Calculated properties

According to r²SCAN+rVV10, an interstitial arsenic atom in HgMgSSe (R3m) has a binding energy of one added As atom of -2.46 eV, a volume that one added As atom takes up of 17.0 Å³ and a change of the cell's net moment with one As atom added of 1 μB.